Crystal	Space group	Functional	Remark	Energy of formation [eV per atom]
V8Fe	I4/mmm, no. 139	r2SCAN meta-GGA	-	-0.04
Na2CoSnO4	P2/m	SOGGA	doubtful: it includes the strain energy of another functional's geometry	-1.45